CeH2CP2O6 (C2/m), at 300 K
functional: r²SCAN+U
median mean free path of heat-carrying phonons: 42 nm
median phonon group velocity (heat-carrying modes): 2.9 km/s
median phonon scattering time for heat-carrying modes: 13 ps

Li3Ce2USe6 (C2/m, #12)
functional: r²SCAN shifted to the HSE06 gap
long-wavelength refractive index: 2.71
optical dielectric constant: 7.32
n(589 nm): 2.43
long-wavelength refractive-index anisotropy: 0.415
birefringence at 589 nm: 0.080
threshold energy for direct absorption of 1 per micrometer: 1.03 eV

CuClI (C2/m), sheet, 1 layer
functional: r²SCAN+D3(BJ)
cleavage energy: 0.28 J/m2

ScInS2(0001) surface (R-3m, #166), top layer a half-occupied layer of In, then S
functional: DFT (r2SCAN)
specific surface energy: 0.05 J/m2

RbMgBO3 (P213), at 600 K
functional: DFT (r2SCAN)
median mean free path of heat-carrying phonons: 10 nm
median phonon group velocity (heat-carrying modes): 2.5 km/s
median phonon scattering time for heat-carrying modes: 3.1 ps

orthorhombic Ag3PS4 (010)/orthorhombic Cd2GeAs4 (100) junction
functional: r²SCAN+rVV10
work of interfacial separation: 0.58 J/m2
closest atomic contact across the interface: 2.54 Å
interface dipole potential: 0.32 eV

MoPt8 (I4/mmm, #139)
functional: GFN1-xTB (tight binding)
lowest Γ-point phonon frequency excluding acoustic modes (imaginary reported as negative): -56.15 1/cm

Ti2FeIr2CuGa2 (P-4m2, #115), -1.5% (001) biaxial strain, out-of-plane dimension fixed
functional: DFT (PBEsol)
remark: doubtful
strain energy: 8.797 meV/atom